Calculated properties

Compound; Symmetry; Case; Method; Remark; Result
MgO8Zn7; Cm, monoclinic; at 600 K; r2SCAN; -; "lattice thermal conductivity 12 W/mK; isotopically pure lattice thermal conductivity 12 W/mK; lattice thermal conductivity at a grain size of 100 nm 7.0 W/mK; lattice thermal diffusivity 3.5 mm²/s; C_V/V 3.29 MJ/(m³ K); heat-capacity-weighted relative anharmonic linewidth (% of phonon frequency) 2.2"
Ga3PAsSb; P3m1; on the lattice of In3PAsSb; PBEsol; -; lowest optical phonon frequency at Γ (imaginary shown as negative) 34.16 1/cm
Ga2S2Se; Cc, monoclinic; -; r2SCAN; -; "lowest optical phonon frequency at Γ (imaginary shown as negative) 65.27 1/cm; mean clamped-ion dielectric constant 5.787; direction-averaged n(0) 2.406"
Ag3RbTe2; C2/m, monoclinic; -; r2SCAN + SOC; -; "energy separation of the spin-split valence bands 0.00 meV; α (VB spin splitting) 0.00 eV Å; conduction-band spin splitting 0.00 meV; SOC-induced spin-splitting parameter α (conduction band) 0.00 eV Å"
SiTi3; Pmmn, orthorhombic; -; r2SCAN; -; "bare intraband plasma frequency ħω_p 2.63 eV; lowest principal unscreened plasma frequency 2.46 eV; lowest plasmon frequency 17.74 eV; solar absorptance of an opaque sample 42 %; visible transmittance T_vis at a film thickness of 10 nm 20 %; width of the hyperbolic frequency range 0.00 eV"
amorphous Si21Ge8.3Zr4O66.7; -; -; r2SCAN+rVV10; "a learned potential made the glass; the cells have voids"; "minimum thermal conductivity κ_min at 300 K from the Cahill model 0.90 W/mK; high-temperature limit of the Cahill-Pohl minimum thermal conductivity 1.0 W/mK; longitudinal acoustic (LA) sound velocity v_LA 5.07 km/s; transverse speed of sound 2.95 km/s"
AlZn2; C2/c, monoclinic; -; LDA; -; electronic density of states near the Fermi level (within about 0.2 eV) 0.294 states/eV per atom
B20 cobalt monosilicide; P213, cubic; +2.4% uniaxial strain along [110], other dimensions held; PET-OMat-S (machine-learned potential); -; lowest optical phonon frequency at Γ (imaginary shown as negative) 165.1 1/cm
Ni2Si3Ti3; Cmcm, orthorhombic; -; r2SCAN; metallic, and in good metals electrons carry most of the heat; "bulk modulus divided by modulus of rigidity 1.91; speed of sound (longitudinal) 7.51 km/s; transverse sound velocity 4.17 km/s; average elastic wave velocity v_m 4.65 km/s; Θ_D 581 K; theoretical minimum κ_L 1.6 W/mK"
Ca2FeAl2Si3O12(OH); P21/m; -; r2SCAN+U; -; "elastic modulus c44 49.5 GPa; elastic modulus c55 56.6 GPa; elastic modulus c66 73.5 GPa; elastic modulus c15 -6.6 GPa; elastic modulus c25 13.0 GPa; elastic modulus c35 3.1 GPa"
CrNb2Sb5Ti8; I422, tetragonal; (001) face, slab: large; the study of adsorption in BEEF-vdW (on RPBE's structures); -; BEEF-vdW ensemble standard deviation of the OH adsorption energy 0.19 eV
Fe2Mn7; P-62m, hexagonal; -; PET-OMat-S (machine-learned potential); -; K_0 166 GPa